Calculated properties

formula & symmetry & method & remark & result \\
\hline
Cu2Ag4GaSi & R-3m & PBE & - & conventional cell volume (hexagonal axes) 377.7 Å³; number of atoms in the cell 24 \\
BaPbZr2O6 & Pmm2 & MACE-MPA-0 (machine-learned potential) & - & conventional cell volume 153.5 Å³; number of formula units Z 1 \\
ZrTa3Si4 & Cmc21 & MACE-MPA-0 (machine-learned potential) & - & conventional cell volume (Z = 4) 503.0 Å³; volume per atom 15.72 Å³ \\
dibismuth tritelluride & R-3m & PBE+D3 & - & conventional cell volume (hexagonal axes, 15 atoms) 521.0 Å³; volume per atom 34.73 Å³ \\
Sb2IrAlO6 & Pmm2 & LDA & - & conventional cell volume (Z = 1) 114.9 Å³ \\
Ti3Mn3Ge2Si & P-62m & r2SCAN & - & conventional cell volume (Z = 1) 133.6 Å³ \\
Fe9AlGa2 & Immm & PET-OMat-S (machine-learned potential) & - & conventional cell volume (Z = 2) 284.0 Å³; volume per atom 11.84 Å³ \\
Zr2TaC3 & I4/mmm & r2SCAN & - & conventional cell volume 148.1 Å³; number of atoms in the cell 12 \\
Cs2HgPdF6 & I4/mmm & r2SCAN+rVV10 & - & conventional cell volume (Z = 2) 374.2 Å³ \\
LaB2O4Br & P-1 & r2SCAN & - & conventional cell volume (Z = 2) 226.4 Å³ \\
Hg2Zn2SeSTe2 & P3m1 & PBE & - & conventional cell volume (8 atoms) 235.6 Å³; volume per atom 29.45 Å³ \\
Al4SbAs3 & P-43m & r2SCAN+rVV10 & - & conventional cell volume 194.1 Å³; number of atoms in the cell 8; volume per atom 24.26 Å³ \\
Ag2InAlO4 & Pbcm & r2SCAN & - & conventional cell volume (32 atoms) 408.6 Å³ \\
HfSiC2 & P63mc & PBE & - & conventional cell volume (8 atoms) 107.2 Å³ \\
KNpI6 & C2/m & r2SCAN+rVV10 & - & conventional cell volume (Z = 2) 728.2 Å³ \\
Ru3Sn2Si & Cmmm & SevenNet-l3i5 (machine-learned potential) & doubtful: it relaxed to a cell whose proportions differ from the given one's by over 8% & conventional cell volume 197.8 Å³; number of formula units Z 2 \\
KVTeO5 & P21/c & r2SCAN+rVV10 & - & conventional cell volume (Z = 4) 474.9 Å³ \\
Au4PbSiP4 & Amm2 & PBE & - & conventional cell volume 415.8 Å³; number of atoms in the cell 20; volume per atom 20.79 Å³ \\
C14H17N3O4 & P-1 & r2SCAN+rVV10 & - & conventional cell volume 644.5 Å³; number of formula units Z 2 \\
molybdenum diboride & P63/mmc & r2SCAN & - & conventional cell volume 57.12 Å³; number of atoms in the cell 6 \\
InGa3As3Sb & Cm & CHGNet 0.3.0 (machine-learned potential) & - & conventional cell volume 425.7 Å³; number of formula units Z 2 \\
Ni3Ru3Al4Te2 & P-4m2 & HSE06 & - & conventional cell volume 196.2 Å³; number of atoms in the cell 12 \\
PdCuSn8 & C222 & revPBE & - & conventional cell volume (Z = 2) 515.4 Å³; volume per atom 25.77 Å³ \\
Pu2O2(CN2) & P-3m1 & r2SCAN & - & conventional cell volume 107.3 Å³; number of formula units Z 1 \\